Simulation summary

orthorhombic SrCuF4 (Cmc2_1) was studied in r²SCAN+U, where its nearest neighbours (Cu–F) equals 1.86 Å and its nearest neighbours (Sr–F) equals 2.48 Å.
Within r2SCAN, hexagonal Au2HfAl (P6_3/mmc) is found to have a nearest neighbours (Au–Al) of 2.66 Å and a nearest neighbours (Au–Hf) of 2.90 Å.
orthorhombic Y2Se2S (Immm) was studied in r²SCAN+rVV10, where its nearest neighbours (Y–S) equals 2.76 Å and its nearest neighbours (Y–Se) equals 2.84 Å.
tetragonal Mg3In2Sn (P4/mmm) was studied in r2SCAN, where its nearest neighbours (Mg–In) equals 3.15 Å and its nearest neighbours (Mg–Sn) equals 3.19 Å.
monoclinic Li4TiTe3O12 (P2) was studied in r2SCAN, where its nearest neighbours (Te–O) equals 1.89 Å, its nearest neighbours (Li–O) equals 1.93 Å and its nearest neighbours (Ti–O) equals 1.95 Å.
Within r²SCAN+rVV10, VTe2 (C2/m) is found to have a nearest neighbours (V–Te) of 2.68 Å.
Within r²SCAN+rVV10, trigonal Li2SrCaBi2 (P-3m1) is found to have a nearest neighbours (Li–Bi) of 2.81 Å, a nearest neighbours (Li–Ca) of 3.19 Å and a nearest neighbours (Sr–Bi) of 3.52 Å.
Within r²SCAN+rVV10, YTeAt (Pmmn) is found to have a nearest neighbours (Y–Te) of 3.06 Å and a nearest neighbours (Y–At) of 3.13 Å.
Within r²SCAN+rVV10, triclinic C16H13BrN2O4S (P-1) is found to have a nearest neighbours (C–Br) of 1.89 Å.
Ba2ScAlO5 (Cm) was studied in r2SCAN, where its nearest neighbours (Al–O) equals 1.75 Å, its nearest neighbours (Sc–O) equals 1.90 Å and its nearest neighbours (Ba–O) equals 2.62 Å.
Within r2SCAN, WAlB4 (Immm) is found to have a nearest neighbours (B–B) of 1.69 Å, a nearest neighbours (Al–B) of 2.37 Å and a nearest neighbours (W–B) of 2.38 Å.
Within r2SCAN, rhombohedral EuNpO4 (R-3m) is found to have a nearest neighbours (Np–O) of 2.08 Å and a nearest neighbours (Eu–O) of 2.39 Å.
Within r2SCAN, Eu2YbSbO6 (P21/c) is found to have a nearest neighbours (Sb–O) of 1.99 Å, a nearest neighbours (Yb–O) of 2.25 Å and a nearest neighbours (Eu–O) of 2.44 Å.
K3Cu2RhCl9 (P-3m1) was studied in r2SCAN, where its nearest neighbours (Cu–Cl) equals 2.36 Å, its nearest neighbours (Rh–Cl) equals 2.38 Å and its nearest neighbours (K–Cl) equals 3.42 Å.
Within r²SCAN+rVV10, La4PtAsS2 (P2/m) is found to have a nearest neighbours (La–Pt) of 2.98 Å, a nearest neighbours (La–S) of 2.98 Å and a nearest neighbours (La–As) of 3.01 Å.
tetragonal LaNiRuAs2 (P4/nmm) was studied in r2SCAN, where its nearest neighbours (Ni–As) equals 2.39 Å, its nearest neighbours (Ru–As) equals 2.49 Å and its nearest neighbours (La–As) equals 3.16 Å.
Within r2SCAN, orthorhombic BaLaGe (Cmcm) is found to have a nearest neighbours (La–Ge) of 3.17 Å and a nearest neighbours (Ba–Ge) of 3.40 Å.
Within r2SCAN, trigonal TiV3W2 (P-3m1) is found to have a nearest neighbours (V–V) of 2.45 Å, a nearest neighbours (V–W) of 2.49 Å and a nearest neighbours (Ti–V) of 2.92 Å.
Within r2SCAN, orthorhombic Y3ZnSi3 (Imm2) is found to have a nearest neighbours (Zn–Si) of 2.34 Å, a nearest neighbours (Si–Si) of 2.42 Å and a nearest neighbours (Y–Si) of 2.96 Å.
Within r2SCAN, tetragonal Cr2RhIr (I4/mmm) is found to have a nearest neighbours (Cr–Ir) of 2.66 Å and a nearest neighbours (Cr–Rh) of 2.66 Å.
Within r²SCAN+rVV10, NaPuTe2 (R-3m) is found to have a nearest neighbours (Pu–Te) of 3.15 Å and a nearest neighbours (Na–Te) of 3.24 Å.
monoclinic LiCu5Br12 (C2/m) was studied in r²SCAN+rVV10, where its nearest neighbours (Cu–Br) equals 2.35 Å and its nearest neighbours (Li–Br) equals 2.56 Å.
rhombohedral BiGaO3 (R-3) was studied in r²SCAN+rVV10, where its nearest neighbours (Ga–O) equals 1.97 Å and its nearest neighbours (Bi–O) equals 2.09 Å.
Co3Ni2Pt2 (C2/m) was studied in r2SCAN, where its nearest neighbours (Co–Co) equals 2.52 Å, its nearest neighbours (Ni–Ni) equals 2.54 Å and its nearest neighbours (Ni–Pt) equals 2.54 Å.